DFT results

Task: estimate the HSE06 result for NiMn₂Cl₆ in C2/m.
Answer: max. abs. magnetic moment per Mn atom (within atomic spheres) 4.49 μB, max. abs. magnetic moment per Ni atom (within atomic spheres) 1.70 μB and max. abs. magnetic moment per Cl atom (within atomic spheres) 0.12 μB

Task: estimate the HSE06 result for (O₂)Mn₂F₉ in C2/c.
Answer: max. abs. magnetic moment per Mn atom (within atomic spheres) 2.46 μB and max. abs. magnetic moment per O atom (within atomic spheres) 0.29 μB

Task: estimate the HSE06 result for RbRe₂O₂F₉ in P2/c.
Answer: max. abs. magnetic moment per Re atom (within atomic spheres) 0.36 μB

Task: estimate the HSE06 result for ZnNiP₂O₇ in P-1.
Answer: max. abs. magnetic moment per Ni atom (within atomic spheres) 1.72 μB

Q: What does HSE06 give for CrP₅O₁₅ in P2₁/m?
A: The max. abs. magnetic moment per Cr atom (within atomic spheres) is 1.78 μB and the max. abs. magnetic moment per O atom (within atomic spheres) is 0.40 μB.

Q: What does HSE06 give for Cs₂UBr₂F₄ in Immm?
A: The max. abs. magnetic moment per U atom (within atomic spheres) is 1.62 μB.

Q: What does HSE06 give for CaY₁₅O₂₄ in C2?
A: The max. abs. magnetic moment per O atom (within atomic spheres) is 0.14 μB.

Q: What does HSE06 give for NaNi₃O₆ in C2/m?
A: The max. abs. magnetic moment per Ni atom (within atomic spheres) is 0.86 μB and the max. abs. magnetic moment per O atom (within atomic spheres) is 0.11 μB.

Q: What does HSE06 give for NaTl2Cu2F6 in C2/m?
A: The max. abs. magnetic moment per Cu atom (within atomic spheres) is 0.42 μB.

Task: estimate the HSE06 result for Ba₃Y₂Cu₂PtO₁₀ in C2/m.
Answer: max. abs. magnetic moment per Cu atom (within atomic spheres) 0.69 μB

Q: What does HSE06 give for SrAcMo2O8 in I-4m2?
A: The max. abs. magnetic moment per Mo atom (within atomic spheres) is 0.44 μB.

Task: estimate the HSE06 result for haydeeite (Cu₃Mg(OH)₆Cl₂).
Answer: max. abs. magnetic moment per Cu atom (within atomic spheres) 0.76 μB

Task: estimate the HSE06 result for RuCl₂F in Immm.
Answer: max. abs. magnetic moment per Ru atom (within atomic spheres) 0.63 μB

Q: What does HSE06 give for Ba₃SrFe₂O₉ in P-3m1?
A: The max. abs. magnetic moment per Fe atom (within atomic spheres) is 2.77 μB.

Q: What does HSE06 give for In₂V₂O₇ in Fd-3m?
A: The max. abs. magnetic moment per V atom (within atomic spheres) is 0.81 μB.

Task: estimate the HSE06 result for Na₂ZnMn₂O₆ in C2/m.
Answer: max. abs. magnetic moment per Mn atom (within atomic spheres) 2.69 μB